r2SCAN+rVV10 predicts that La₂BiO₂(103) on a Li₂S(110) substrate has a minimum interfacial distance of 1.91 Å and an interface dipole potential step ΔV of -0.10 eV. hybrid DFT (HSE06) gives positive charge carriers (holes) in DyIr₃B₂ in P6/mmm a thermopower at 300 K for a doping level of 1e+18 cm⁻³ of -6 uV/K, a thermopower at 300 K for a doping level of 1e+19 cm⁻³ of -6 uV/K, a thermopower at 300 K for a doping level of 1e+20 cm⁻³ of -6 uV/K and a thermopower at 300 K for a doping level of 1e+21 cm⁻³ of -5 uV/K.